Computed values

Compound	Space group	Theory	Reflectance (450 nm) [%]	Reflectance (550 nm) [%]	Reflectance (633 nm) [%]	Reflectance (650 nm) [%]
Fe2CoB2	Immm	r²SCAN	51	55	57	57
Rh2SiAs	Pmc21	r²SCAN	47	50	48	49
Pt7ZnSi2	I4/mmm	r²SCAN	57	62	63	62
Ba2SrIn2	P-3m1, #164	r²SCAN	49	57	56	58
Ca2AgAl	P4/mmm	r²SCAN	44	53	61	64
Hf2IrIn	P4/mmm	r²SCAN	48	50	49	50
ScRhAu2	I-4m2, #119	r²SCAN	59	52	57	57
Mg3Au3Ga8	Immm, #71	r²SCAN	70	69	70	70
Ti8FeCo2	C2/m	r²SCAN	57	57	55	55
ScHf2Ir3	P4/mmm, #123	r²SCAN	44	47	56	56
Hf3Mn2In3	P-62m, #189	r²SCAN	49	49	55	57
ScRuSb2	P4/nmm, #129	r²SCAN	53	55	55	54